Simulation summary

- Sn₂Pb₂S₃Se (Pmmm, #47): PET-OMat-S (machine-learned potential) volume of the conventional unit cell 214.6 Å³, number of formula units Z 1
- hafnium niobium nitride (Hf₂NbN₃) (Immm, #71): GGA-PBEsol volume of the conventional unit cell 133.5 Å³, number of atoms in the cell 12
- C₂N₂S (Cmce, #64): r2SCAN+rVV10 volume of the conventional unit cell (40 atoms) 766.9 Å³
- intermetallic Sc₆WBi₂ (P6̄2m, #189): r²SCAN volume of the conventional unit cell (Z = 1) 214.5 Å³
- scandium sulfide (ScS₄) (P4/mcc, #124): OFR2 volume of the conventional unit cell (Z = 2) 196.1 Å³
- FePd3Cu (Cmcm): GGA-PBEsol volume of the conventional unit cell 269.0 Å³, number of formula units Z 4, volume per atom 13.45 Å³
- silver gallium telluride (AgGaTe₂) (Pmn2₁, #31): r²SCAN volume of the conventional unit cell (Z = 2) 248.2 Å³
- WMoGeSi₃ (P4mm, #99): PET-OMat-S (machine-learned potential) volume of the conventional unit cell 84.28 Å³, number of formula units Z 1, volume per atom 14.05 Å³
- Be8SeO7 (P3m1): PET-OMAD-S (machine-learned potential) volume of the conventional unit cell (16 atoms) 128.0 Å³, volume per atom 8.002 Å³
- Cu2As (P4/nmm): GGA-PBEsol volume of the conventional unit cell (6 atoms) 82.63 Å³
- Al2SiS (I-42d): PET-MAD-S 1.6 (machine-learned potential) volume of the conventional unit cell 345.3 Å³, number of formula units Z 4
- zirconium scandium gallium nitride (Zr₆ScGa₂N₃) (C2/m, #12): r2SCAN+D3(BJ)-ATM volume of the conventional unit cell (24 atoms) 397.2 Å³, volume per atom 16.55 Å³